First-principles data

Formula, Space group, Method, Result
tetragonal MnCuAu2, No. 123, r2SCAN + spin-orbit coupling, "orbital moments (spins along c, Au) 0.018 μB; orbital moments (spins along a, Au) 0.024 μB"
Ce2NiRh3, R-3m, r2SCAN+rVV10, magnetic moment 0.00 μB/atom